compound & symmetry & theory & largest altermagnetic splitting between spin-up and spin-down bands [eV] & average altermagnetic (AM) splitting of opposite-spin bands [eV] & energy of the lowest non-altermagnetic order relative to the lowest altermagnetic order [meV per magnetic atom] \\
\hline
BiOsO4 & C2/c & r²SCAN & 0.37 & 0.095 & 20.1 \\
orthorhombic Ba$_{2}$Co$_{2}$O$_{5}$ & Pnma & r2SCAN+U & 0.08 & 0.013 & 112.2 \\